## AgCuHgSnTe₄ (I-4)
r2SCAN + SOC results
remark: The undoped crystal's own electrons and holes change the coefficient by 10 μV/K or more up to 10²⁰ per cm³ at 300 K, up to 10²⁰ at 600 K and up to 10²⁰ at 900 K, and the second set's often at heavier doping and lower temperature too. Those values, of which some even have their sign reversed, hang on the overlap, and on giving electrons and holes the same relaxation time. r2SCAN can close a real gap. HSE06 gives these bands a gap of 0.11 eV
Seebeck tensor component S_aa at 300 K without doping: -16 μV K⁻¹
Seebeck tensor component S_aa at 600 K without doping: -33 μV K⁻¹
Seebeck tensor component S_aa at 900 K without doping: -40 μV K⁻¹
undoped c-axis Seebeck coefficient at 300 K: -1 μV K⁻¹
undoped c-axis Seebeck coefficient at 600 K: -12 μV K⁻¹
undoped c-axis Seebeck coefficient at 900 K: -14 μV K⁻¹